Calculated properties

Compound; Symmetry; Functional; Result
Ti6GaSn; Amm2; r2SCAN; "conventional cell volume 276.0 Å³; number of atoms in the cell 16"
TaVMnOs; I4/mmm; r2SCAN; volume of the unit cell (16 atoms) 222.7 Å³
cubic barium metaplumbate; Pm-3m; PBEsol; "cell volume (Z = 1) 78.52 Å³; volume per atom 15.70 Å³"
Ba2Nb3O8; C2/m; PET-OMat-S (machine-learned potential); unit cell volume (26 atoms) 420.5 Å³